First-principles data

Ba2PdPt intermetallic (space group P2_1/m) was studied in DFT-r2SCAN, where its shear modulus equals 16.3 GPa, its Young's modulus of elasticity equals 43.0 GPa, its Poisson's ratio equals 0.32, its density equals 7.96 g/cc, its hydrostatic bulk modulus equals 39.2 GPa and its universal anisotropy factor A_U equals 0.22.